Calculated properties

Task: estimate the DFT-r2SCAN result for Sc2Sn5 (Pmmn).
Answer: DOS(EF) 0.39 per eV per atom

Task: estimate the DFT-r2SCAN result for HfTiCSe (P-6m2).
Answer: DOS(EF) 0.23 per eV per atom

Q: What does DFT-r2SCAN give for CeAc3N4 (Pmn2_1)?
A: The DOS(EF) is 0.36 per eV per atom.

Q: What does DFT-r2SCAN give for NbGaAl2 (I-4m2)?
A: The DOS(EF) is 0.14 per eV per atom.

Task: estimate the DFT-r2SCAN result for Sr2Zn5Si (Cmcm).
Answer: DOS(EF) 0.59 per eV per atom

Task: estimate the DFT-r2SCAN result for Y2AlSnC (P4/mmm).
Answer: DOS(EF) 0.49 per eV per atom

Task: estimate the DFT-r2SCAN result for MoPd6Au (P4/mmm).
Answer: DOS(EF) 0.48 per eV per atom

Task: estimate the DFT-r2SCAN result for MgInGa4 (Immm).
Answer: DOS(EF) 0.34 per eV per atom

Q: What does DFT-r2SCAN give for VNiRuAl (F-43m)?
A: The DOS(EF) is 0.21 per eV per atom.

Task: estimate the DFT-r2SCAN result for ScFeSi (Pnma).
Answer: DOS(EF) 0.41 per eV per atom

Task: estimate the DFT-r2SCAN result for ordered TiGe0.25Si1.75 (I2_12_12_1).
Answer: DOS(EF) 0.36 per eV per atom

Q: What does DFT-r2SCAN give for BaYGa (P4/nmm)?
A: The DOS(EF) is 0.21 per eV per atom.

Q: What does DFT-r2SCAN give for Sc3Rh4In (R-3m)?
A: The DOS(EF) is 0.20 per eV per atom.

Q: What does DFT-r2SCAN give for Co2Ni3Cu (P4/mmm)?
A: The DOS(EF) is 0.72 per eV per atom.

Task: estimate the r2SCAN+rVV10 result for Ba2Pt4Bi3Sb (P-4m2).
Answer: DOS(EF) 0.52 per eV per atom

Q: What does DFT-r2SCAN give for Zr6AuAl (P4/mmm)?
A: The DOS(EF) is 0.81 per eV per atom.

Task: estimate the DFT-r2SCAN result for Ca6CuAg3 (P21/m).
Answer: DOS(EF) 0.66 per eV per atom

Q: What does DFT-r2SCAN give for Mn17S18 (R-3m)?
A: The DOS(EF) is 0.41 per eV per atom.

Q: What does DFT-r2SCAN give for Ti2Ge (P6_3/mmc)?
A: The DOS(EF) is 0.084 per eV per atom.

Task: estimate the DFT-r2SCAN result for Pd3Cu2Sn (Cmmm).
Answer: DOS(EF) 0.33 per eV per atom

Task: estimate the DFT-r2SCAN result for Ba20Ga5Rh7O44 (Pm).
Answer: DOS(EF) 0.16 per eV per atom

Task: estimate the DFT-r2SCAN result for Ti3Ni7 (P-1).
Answer: DOS(EF) 0.71 per eV per atom

Task: estimate the DFT-r2SCAN result for LaIrSb (P-62m).
Answer: DOS(EF) 0.69 per eV per atom

Task: estimate the DFT-r2SCAN result for Hf2Sn (Pnma).
Answer: DOS(EF) 0.65 per eV per atom